crystal & symmetry & functional & remark & result \\
\hline
VRhO4 & P2_1 & DFT-r2SCAN & - & magnetic moment 0.00 μB/formula unit \\
Na8N6O20 & R-3 & r2SCAN+rVV10 & - & magnetic moment 0.00 μB/formula unit \\
I-phase MoCu2S4 & - & r2SCAN+rVV10 & - & total magnetic moment per formula unit 0.00 μ_B \\
Np5NaS8 & I-4 & DFT-r2SCAN & - & magnetic moment 0.00 μB/formula unit \\
Sn3Pt12Cr & P4/mmm & DFT-r2SCAN & - & magnetic moment 3.25 μB per formula unit \\
Lu3S4 & Pm-3m & DFT-PBE & - & total spin moment 0.00 μB/formula unit \\
Rh4Cu3O8 & R-3m & DFT-r2SCAN & the magnetic order is undecided & net moment 1.00 μB/formula unit \\
AlPd6Mo & P4/mmm & DFT-HSE06 & other calculations of this phase find no net moment & net moment per formula unit 1.70 μB \\
Mg4CaBaSb4 & P-3m1 & DFT-r2SCAN & - & total spin moment 0.00 μB/formula unit \\
LiH2PO4 & P2/c & r2SCAN+D4 & - & magnetic moment per formula unit 0.00 μB \\
VNb2Se8S & P2_1/m & r2SCAN+D4 & - & total magnetic moment 0.00 μB per formula unit \\
InCo4Y & F-43m & DFT-r2SCAN & - & magnetic moment 6.5 μB/formula unit \\
ScDy3S4 & P4/mmm & DFT-r2SCAN & 4f moments left out & magnetic moment per formula unit 0.00 μB \\
YB3C3 & Pm-3n & DFT-r2SCAN & - & total magnetic moment 0.00 μB per formula unit \\
Ru3Nb4O14 & P42/mnm & SCAN & the magnetic order is undecided & total magnetic moment 2.00 μB per formula unit \\
RuRe3Ti4 & Im-3m & DFT-PBE & - & magnetic moment 0.00 μB per formula unit \\
V4Mo3Fe & P4/mmm & DFT (LDA) & other calculations of this phase find no net moment & magnetic moment per formula unit 0.54 μB \\
HgAgCl4 & P2_1/c & r2SCAN+rVV10 & - & total magnetic moment 0.00 μB per formula unit \\
MnFeHfN3 & Pmm2 & DFT-r2SCAN & the magnetic order is undecided & magnetic moment 2.30 μB/formula unit \\
zincblende AlP & - & DFT-r2SCAN & - & magnetic moment 0.00 μB per formula unit \\
ScTiTaWC4 & R3m & DFT-PBEsol & - & magnetic moment 0.00 μB per formula unit \\
FeCo2Te4 & C2/m & DFT-PBEsol & another spin order may be lower & magnetic moment 0.88 μB per formula unit \\
Re4Al5Zn3O11N5 & R3m & DFT-r2SCAN & - & magnetic moment per formula unit 0.00 μB \\
SrBaLi2I6 & Amm2 & DFT-r2SCAN & - & total spin moment 0.00 μB per formula unit \\